First-principles data

P2 Pd2 Sr1 (P4/mmm)
functional: PET-OMat-S (machine-learned potential)
bulk modulus: 91 GPa

hexagonal GaN (10-10)/cubic RbI (100) interface
functional: r²SCAN+rVV10
work of separation: 0.724 J/m²
shortest distance across: 2.81 Å
interface dipole: 1.60 eV